Calculated properties

PBEsol predicts that monoclinic Cu2Fe2TeO6 [C2/m] (remark: another spin order may be lower) has a net magnetic moment per formula unit of 7.99 μB.

r2SCAN predicts that rhombohedral LiBeAs [R3m] has a net magnetic moment per formula unit of 0.00 μB.